Simulation summary

According to DFT (LDA), a 2D sheet of Bi5SbS2Te7 [Cm, No. 8] (2-layer slab) has a CBM depth below vacuum of 4.83 eV. According to r²SCAN+rVV10, a (1 1 -1)-oriented surface of C20H12Cd3N14S6 [P-1, No. 2] (S termination above S and HS, from the bulk band edges) has a CBM depth below vacuum of 3.98 eV. At the DFT-HSE06 level, a (0 0 1)-oriented surface of BeSiSb2 [I-42d, No. 122] (half a plane of BeSi termination above 2 Sb, from the bulk band edges) shows a CBM depth below vacuum of 3.88 eV. According to r²SCAN+U, a (0 1 1)-oriented surface of monoclinic NiWO4 (O termination above Ni, from the bulk band edges) has a CBM depth below vacuum of 3.52 eV.